First-principles data

According to DFT (LDA), SrNiP [P-6m2, no. 187] (same cell size and shape as SrPtP) (remark: doubtful) has a highest spin magnetic moment among all atomic sites of 0.000 μB.